Calculated properties

| compound | space group | case | method | remark | result |
|---|---|---|---|---|---|
| GaIr2Nb2Sb | I-42d | absolute temperature 300 K | r2SCAN | - | lattice thermal conductivity 19 W/(m K); isotopically pure lattice thermal conductivity 19 W/(m K); lattice thermal conductivity in 100 nm grains 9.6 W/(m K); lattice thermal diffusivity 9.0 mm²/s; isochoric heat capacity 2.06 MJ/(m³ K); heat capacity weighted anharmonic linewidth percent of frequency 0.30 |
| ZnSbN | Cm | - | r2SCAN+rVV10 | - | absorption of a small sphere in water (400 to 700 nm) 13 μm²/μm³; absorption of a small sphere in water (700 to 1350 nm) 7.1 μm²/μm³ |
| fergusonite NbSmO4 | - | conduction electrons | HSE06 | - | Seebeck coefficient at 600 K (doping 1e+18 per cm³) -728 μV/K; Seebeck coefficient at 600 K (doping 1e+19 per cm³) -530 μV/K; Seebeck coefficient at 600 K (doping 1e+20 per cm³) -335 μV/K; Seebeck coefficient at 600 K (doping 1e+21 per cm³) -158 μV/K |
| AlGaV3 | C2/m | - | r2SCAN | - | plasma frequency 1.34 eV; rms Fermi velocity 1.26 ×10⁵ m/s; resistivity times mean free path 36.8 ×10⁻¹⁶ Ω m²; lowest plasma frequency 1.03 eV; highest plasma frequency 1.59 eV; resistivity times mean free path along best axis 26.3 ×10⁻¹⁶ Ω m² |
| RuSrTeO6 | P312 | under 10 GPa pressure | MACE-MPA-0 (machine-learned potential) | without LO-TO splitting | highest zone-center phonon 648 cm⁻¹ |
| zincblende HgS | - | - | PBEsol | - | highest zone-centre vibration of the computed cell 271.1 cm⁻¹ |
| CoHoGe | Pnma | - | r2SCAN | - | electrons per atom (filled shells, Ho 5d) 2.3; band centre from the Fermi level (filled shells, Ho 5d) -2.49 eV; electrons per atom (filled shells, Co 3d) 7.8; band centre from the Fermi level (filled shells, Co 3d) -1.87 eV; electrons per atom (filled shells, Ge 4s) 1.3; band centre from the Fermi level (filled shells, Ge 4s) -9.05 eV |
| CoNaFr2F6 | C2/m | - | r2SCAN+U | - | magnetic moment 0.00 μB per atom |